Simulation summary

- Tl3SbS3 (R3m, #160), +2.25% uniaxial strain along [11-20]: PBEsol (remark: doubtful) static dielectric constant κ 25.0
- NdV2O6(IO3) (Pbcm, #57): r2SCAN static dielectric constant κ 13.7
- gallium(III) sulfide (Imm2, #44): r2SCAN static dielectric constant κ 9.0 [measured: Ga2S3 (γ, F-43m): static permittivity 7.5 (298 K, infrared reflectivity)]
- NaSrB5O9 (P1, #1): r²SCAN+rVV10 static dielectric constant κ 5.7
- Li5NCl2 (R-3m), +1.5% uniaxial strain along [1-100]: r2SCAN static dielectric constant κ 10.1
- lithium hafnium chloride (C2/m, #12): r²SCAN+rVV10 static dielectric constant κ 7.1
- K2HfF6 (C2/c): r2SCAN static dielectric constant κ 7.7
- ytterbium monoselenide (Fm-3m, #225), on the lattice of YbS: PBE static dielectric constant κ 10.8
- Rb3NbO4 (Pmn21): r2SCAN static dielectric constant κ 5.4
- Na5CuO2Te (P4/mmm, #123): r2SCAN static dielectric constant κ 7.0
- K2AgAs3Se6 (P21/c, #14): r²SCAN+rVV10 static dielectric constant κ 9.9
- Cs2HgF4 (I4/mmm, #139): r2SCAN static dielectric constant κ 10.5
- cubic lithium iodide, -3% biaxial strain in the (001) plane: LDA static dielectric constant κ 14.4 [measured: unstrained LiI (Fm-3m): static permittivity 16.904 (300 K)]
- zinc-blende CdTe (F-43m), at 3 GPa: PBEsol (remark: doubtful) static dielectric constant κ 11.2 [measured: CdTe (F-43m) at ambient pressure: static permittivity 10.6 (300 K)]
- La2MoO6 (I41/acd, #142): r2SCAN static dielectric constant κ 14.9
- CsBa2AsBr2 (P-6m2, #187), -1.5% biaxial strain in the (0001) plane: PBE (remark: doubtful) static dielectric constant κ 12.2